Simulation summary

We ran r²SCAN on NiIr$_{2}$ in P$\bar{3}$m1, No. 164 and found that its field gradient's asymmetry (Ni) is 0.00.